r²SCAN gives the trigonal Cr1 Na1 Te2(10-10) surface (No. 164) a surface energy γ of 0.48 J/m².
r²SCAN predicts that the tetragonal Cu1 Li1 O1(110) surface (No. 139) has a surface energy γ of 0.46 J/m².
r²SCAN gives the monoclinic B2 Mg3 O8 Pt1(111) surface (No. 12) (O-terminated, with half a plane of Mg2B2, 2 O, O and MgPt beneath) a surface energy γ of 1.40 J/m².
GGA-PBEsol predicts that the (001) surface of NaErCl4 (P2/c) (10.2 Å film) has a surface energy γ of 0.30 J/m².
GGA-PBEsol predicts that the (0001) surface of La2O3 (R-3c) (10.3 Å film) has a surface energy γ of 1.02 J/m².
r²SCAN gives the cubic F6 In1 K2 Li1(110) surface (No. 225) a surface energy γ of 0.44 J/m².
HSE06 gives the orthorhombic Au4 Cu1 Ga1(010) surface (No. 65) (10.9 Å thin film) (remark: doubtful: it includes the strain energy of another functional's geometry) a surface energy γ of 0.83 J/m².
optB88-vdW predicts that the tetragonal Fe1 Ir2 Rh1(100) surface (No. 119) (7.5 Å thin film) (remark: doubtful: it includes the strain energy of another functional's geometry) has a surface energy γ of 2.96 J/m².
r²SCAN predicts that the tetragonal ordered Sc0.25Al0.75N(102) surface (No. 121) has a surface energy γ of 2.05 J/m².
r²SCAN gives the (11-20) surface of Al3O3(PO4) (R3m) a surface energy γ of 2.38 J/m².
r²SCAN predicts that the (01-11) surface of IrPt2 (P-3m1) has a surface energy γ of 1.84 J/m².
r²SCAN predicts that the (041) surface of Ca2Zn2Si3 (Cmcm) has a surface energy γ of 0.83 J/m².
r²SCAN predicts that the trigonal Fe1 Ir1 O6 Zn1(0001) surface (No. 163) (terminated by half a plane of Zn, with 3 O beneath) has a surface energy γ of 0.65 J/m².
r²SCAN predicts that the cubic O4 Ta1 Tl3(110) surface (No. 217) has a surface energy γ of 0.05 J/m².
r²SCAN gives the tetragonal Ga2 Mg1 N4 Si1(112) surface (No. 121) (remark: may be polar) a surface energy γ of 2.77 J/m².
r²SCAN gives the orthorhombic Ba1 La2 O4(001) surface (No. 62) (O-terminated, with O and Ba beneath) a surface energy γ of 0.68 J/m².
r²SCAN predicts that the α-MnMoO4(010) surface has a surface energy γ of 0.36 J/m².
r²SCAN gives the monoclinic B2 Fe1 Rh1 Ru4 Ti2(201) surface (No. 10) a surface energy γ of 2.72 J/m².
HSE06 predicts that the monoclinic Ag1 Ca1 Sr1(001) surface (No. 12) (14.5 Å thin film) (remark: doubtful: it includes the strain energy of another functional's geometry) has a surface energy γ of 0.53 J/m².
WC predicts that the monoclinic Au4 Bi2 Ge1(110) surface (No. 11) (9.0 Å thin film) (remark: doubtful: it includes the strain energy of another functional's geometry) has a surface energy γ of 0.56 J/m².
GGA-PBEsol gives the orthorhombic S3 Sc2(001) surface (No. 70) (21.8 Å thin film) a surface energy γ of 0.59 J/m².
r²SCAN+rVV10 predicts that the monoclinic Hf1 Lu2 S6 Sn1(001) surface (No. 12) (alt. termination) (remark: may be polar) has a surface energy γ of 0.52 J/m².
r²SCAN predicts that the trigonal Hf3 N4 Sc2(10-13) surface (No. 164) (HfN-terminated, with ScN beneath) has a surface energy γ of 1.59 J/m².
vdW-DF-cx gives the orthorhombic Cu1 Sb1 Se1(100) surface (No. 31) (7.7 Å thin film) (remark: doubtful: it includes the strain energy of another functional's geometry) a surface energy γ of 0.66 J/m².